Simulation summary

[DFT-r2SCAN] orthorhombic GaY4S2 (space group Cmcm): bulk modulus = 78.0 GPa
[DFT-r2SCAN] trigonal RuCrCuO6 (space group P-31c): bulk modulus = 132 GPa
[DFT-r2SCAN] monoclinic SnZnP4O12 (space group C2/c): bulk modulus = 41.6 GPa
[DFT-r2SCAN] tetragonal Ag3La4 (space group I4/mmm): bulk modulus = 38.4 GPa
[r2SCAN+rVV10] tetragonal ZrI4O12 (space group P4/n): bulk modulus = 51.8 GPa
[DFT-r2SCAN] tetragonal AlFe5Ta2B2 (space group P4/mbm): bulk modulus = 274 GPa
[DFT-r2SCAN] monoclinic AgScSe2O8 (space group C2/m): bulk modulus = 24.0 GPa
[DFT-r2SCAN] PbMo6S8 (space group R-3): bulk modulus = 58.8 GPa
[r2SCAN+U] monoclinic Co5SbO8 (space group C2/c): bulk modulus = 165 GPa
[DFT-r2SCAN] monoclinic SbO5P (space group C2/c): bulk modulus = 97.7 GPa
[DFT-r2SCAN] Hf7ZrO16 (space group P-1): bulk modulus = 192 GPa
[r2SCAN+rVV10] triclinic C26H26Cd2N4O10 (space group P-1): bulk modulus = 13.9 GPa
[DFT-r2SCAN] monoclinic Zn2La2Ge (space group C2/m): bulk modulus = 57.4 GPa
[DFT-r2SCAN] SrLaTa2O3N3 (space group P1): bulk modulus = 167 GPa
[DFT-r2SCAN] triclinic Ga4La3Ba5O16 (space group P1): bulk modulus = 85.3 GPa
[DFT-r2SCAN] orthorhombic AlTl2F5 (space group Cmcm): bulk modulus = 29.5 GPa
[DFT-r2SCAN] monoclinic Cd2Si2As3P (space group C2): bulk modulus = 71.7 GPa